First-principles data

crystal & symmetry & case & functional & remark & result \\
\hline
Pb3CdTe4 & C2/m & - & DFT-r2SCAN & - & lowest optical phonon frequency at Γ (imaginary shown as negative) 30.63 cm⁻¹ \\
HfNiIrGa & I-4m2 & recoil-free γ-ray resonance absorption by iridium-193 & DFT-r2SCAN & - & Ir IS vs. Ir metal 0.54 mm/s \\
UPtSn & P-62m & +1.5% uniaxial strain along [1-100], other dimensions held & DFT-PBEsol & - & average nearest-neighbour interatomic distance 2.859 angstrom; minimum distance from Sn to its nearest neighbors 2.780 angstrom; d_max from Sn to its first coordination shell 2.799 angstrom \\
Ca2Te7O16 & C2 & - & DFT-HSE06 & - & average volume per atom 17.5 Å^3/atom \\
Pb(111)/fluorite-type PbF2(111) & - & - & r2SCAN+rVV10 & - & interfacial separation 2.82 angstrom \\
ScAlWO6 & P-31c & - & DFT-r2SCAN & - & atomisation energy per atom including spin-orbit effects 6.57 eV/atom \\
Sc3WMn8 & P1 & - & DFT-r2SCAN & - & EFG tensor eigenvalue V_zz for W -4.38 ×10²¹ V/m²; EFG asymmetry parameter η at the W site 0.84 \\
Li2Se(110)/SiSe2(010) & - & - & r2SCAN+rVV10 with HSE06 band edges & - & VBM of the film relative to the substrate 0.857 eV; CBM of the film relative to the substrate 1.88 eV \\
Zr2RhZn & P4/mmm & - & DFT-r2SCAN & - & ⟨V_Bader⟩(Zr) 14.9 Å3; ⟨V_Bader⟩(Rh) 23.8 Å3; ⟨V_Bader⟩(Zn) 18.5 Å3 \\
La0.5Bi0.5Al0.5Sc0.5O3/YScO3 interface grown on KTaO3(001) & - & - & a dielectric-dependent hybrid with spin–orbit coupling & this method failed a lab check: barrier for electrons & CBM of the second layer relative to the first layer 1.94 eV \\
Sr4P2O & Cmce & - & DFT-HSE06 & - & calculated bandgap energy 2.02 eV \\
LaAg4Ga8 & I4/mmm & - & DFT-r2SCAN & - & smallest gallium–gallium separation d_min 2.64 angstrom; distance between the nearest silver and gallium atoms 2.72 angstrom; distance between the nearest lanthanum and gallium atoms 3.26 angstrom \\
Mo2B2O9 & P21/c & - & DFT-HSE06 & - & calculated bandgap energy 3.35 eV \\
Nd5Ge3C & P63/mcm & - & DFT-r2SCAN & - & ΔH_f -0.73 eV/atom \\
amorphous As44Ge25Se31 & - & - & r2SCAN+rVV10 & a learned potential made the glass & density ρ 4.656 g cm⁻³; Young's modulus E 29.430 GPa; ⟨CN⟩ 2.943; avg. bond length 2.453 angstrom; energy of formation -0.029 eV/atom \\
ScGa4AlAs6 & P3m1 & fixed ScGa4AlP6 cell & DFT-HSE06 & - & calculated direct gap E_g,dir 2.178 eV \\